| Formula | Space group | System | Theory | Remark | Result |
|---|---|---|---|---|---|
| tetragonal RbNdTe₄ | P4/nbm | - | r²SCAN+rVV10 | - | rms displacement of Rb along c at 298 K 0.135 Å; u_rms of Rb perpendicular to c at 298 K 0.166 Å; rms displacement of Nd along c at 298 K 0.131 Å; u_rms of Nd perpendicular to c at 298 K 0.101 Å; rms displacement of Te along c at 298 K 0.136 Å; u_rms of Te perpendicular to c at 298 K 0.114 Å |
| rhombohedral BiGaO₂ | R3̄m | - | r²SCAN | - | ratio of the second-largest to the largest principal plasma energy 1; solar absorptance of a flat surface 37 %; light transmittance τv of a layer of thickness 10 nm under daylight illumination 64 %; negative of the ratio of the real to the imaginary part of the permittivity at 633 nm 2.43; R(633 nm) 62 %; reflectance contrast between polarisations at 633 nm 72 points |
| monoclinic YWN₃ | P2₁/m | - | r²SCAN+SOC | - | S (undoped, highest-σ direction, 900 K) -414 uV/K; intrinsic Seebeck coefficient along the second most conductive axis at 900 K -137 uV/K; S (undoped, third-best conducting axis, 900 K) -158 uV/K |
| CaBe2Ge2-type SrPd₂Sb₂ | - | - | r²SCAN | - | crystal density 7.70 g/cm3 |
| Ta(110) on Sr-ended SrHfO3(010) (orthorhombic perovskite structure) | - | - | r²SCAN+rVV10 | this method failed a lab check: a work of adhesion's change between two substrates | W_sep 1.38 J/m^2; Wad (capped at 2γ_metal) 1.38 J/m^2; contact angle θ 121 degrees |
| scheelite-type LuVO₄ | I4₁/a | mobile electrons | HSE06+SOC | - | Seebeck coefficient α for a doping density of 1e+18/cm³ at 900 K -790 uV/K; Seebeck coefficient α for a doping density of 1e+19/cm³ at 900 K -592 uV/K; Seebeck coefficient α for a doping density of 1e+20/cm³ at 900 K -395 uV/K; Seebeck coefficient α for a doping density of 1e+21/cm³ at 900 K -210 uV/K |
| monoclinic NaTaVO₅ | C2/c | - | r²SCAN+U shifted to the HSE06 gap | - | calculated absorption onset energy minus bandgap 0.14 eV; direct-transition absorption onset at α = 10 × 10⁴ cm⁻¹ 2.52 eV; α_dir(589 nm) 0.00 per μm; photovoltaic efficiency limit of a 0.5 μm film from direct optical transitions 12.0 % |
| rhombohedral Ni₄As₃SeS₄ | R3 | - | HSE | - | largest unsigned sphere-projected magnetic moment among nickel sites 1.26 μ_B; largest unsigned sphere-projected magnetic moment among arsenic sites 0.13 μ_B |
| La(CN2)F | P21/m | - | r²SCAN | - | electron Fröhlich parameter αe 3.61; polaron binding energy for electrons 190 meV; effective mass of the electron polaron 3.2 m0; hole Fröhlich coupling constant 3.39; hole polaron binding energy 175 meV; polaron-renormalised hole mass 2.4 m0 |
| hexagonal InN | P6̄m2 | - | r²SCAN | - | N(E) within ~0.2 eV of EF 0.104 states/eV per atom |
| AuIrSe2 | R-3m | - | HSE06+SOC | - | ni at 900 K 3.9e+16 cm^-3 |
| triclinic V₄O₅F₇ | P1 | - | r²SCAN+U | - | K0 34 GPa |
| SiC(110) (F4̄3m)/MnTiO₃(101̄4) (R3̄) stack | - | - | r²SCAN+rVV10 with HSE06 band edges | - | VBO (SiC relative to MnTiO₃) 0.98 eV; CBO (SiC relative to MnTiO₃) -0.16 eV |
| orthorhombic La₂Zn₂O₅ | Pnma | (001) surface plane, outermost layer 2 O, subsurface O, from the bulk band edges | r²SCAN | - | E_vac − E_VBM 4.32 eV |
| tetragonal MgIn₂Sn | P4/mmm | - | r²SCAN | - | ε″ (interband, 3 eV) 6.9; ε″ (interband, 5 eV) 1.4 |
| rhombohedral BaSb₂B₂O₇ | R32 | Co_Sb defect | HSE | - | acceptor ionization energy (0/1-) 1.81 eV; (0/1-) acceptor level below the conduction band 1.77 eV |